Calculated properties

compound	symmetry	theory	result
ZrBrCl$_{4}$	#2	DFT (r2SCAN)	density-of-states mass of the electrons 4.03 mₑ; electron mass in the lightest direction in r2SCAN 0.74 mₑ; electron mass in the heaviest direction 27.01 mₑ; electrons' distance to the next band at their edge 0.48 eV; density-of-states mass of the holes 15.67 mₑ; hole mass in the lightest direction 12.58 mₑ
GaIn$_{2}$FeSe$_{4}$	#1	r2SCAN+rVV10	density-of-states mass of the electrons 6.53 mₑ; electron mass in the lightest direction 1.45 mₑ; electron mass in the heaviest direction 7.02 mₑ; electrons' distance to the next band at their edge 0.20 eV; density-of-states mass of the holes 1.09 mₑ; hole mass in the lightest direction 0.50 mₑ
Mn$_{2}$SbBr	#166	r2SCAN+rVV10	density-of-states mass of the electrons 0.83 mₑ; electron mass in the lightest direction 0.39 mₑ; electron mass in the heaviest direction 0.43 mₑ; electrons' distance to the next band at their edge 0.59 eV; density-of-states mass of the holes 2.14 mₑ; hole mass in the lightest direction 0.63 mₑ
MnLiIO$_{6}$	#146	r2SCAN+U	density-of-states mass of the electrons 5.58 mₑ; electrons' least distance to the next band, among the states near their edge 0.53 eV; electron mass in the lightest direction 2.12 mₑ; electron mass in the heaviest direction 3.41 mₑ; electrons' distance to the next band at their edge 1.03 eV; density-of-states mass of the holes 10.12 mₑ
KSn2Br5	I4/mcm	r2SCAN+rVV10	density-of-states mass of the electrons 1.04 mₑ; electron mass in the lightest direction 0.29 mₑ; electron mass in the heaviest direction 49.07 mₑ; electrons' distance to the next band at their edge 0.38 eV; density-of-states mass of the holes 4.05 mₑ; hole mass in the lightest direction 1.52 mₑ
Sn$_{3}$OS$_{2}$	#63	r2SCAN+rVV10	density-of-states mass of the electrons 0.41 mₑ; electron mass in the lightest direction 0.23 mₑ; electron mass in the heaviest direction 0.57 mₑ; electrons' distance to the next band at their edge 0.87 eV; density-of-states mass of the holes 1.17 mₑ; hole mass in the lightest direction 0.14 mₑ
CsCd4Sb2I3	P-4m2	r2SCAN+rVV10	density-of-states mass of the electrons 0.17 mₑ; electron mass in the lightest direction 0.15 mₑ; electron mass in the heaviest direction 0.24 mₑ; electrons' distance to the next band at their edge 0.91 eV; density-of-states mass of the holes 3.21 mₑ; hole mass in the lightest direction 0.35 mₑ
Bi$_{2}$O$_{2}$S	#58	r2SCAN+D4	density-of-states mass of the electrons 0.23 mₑ; electrons' least distance to the next band, among the states near their edge 0.61 eV; electron mass in the lightest direction 0.18 mₑ; electron mass in the heaviest direction 0.38 mₑ; electrons' distance to the next band at their edge 0.74 eV; density-of-states mass of the holes 2.91 mₑ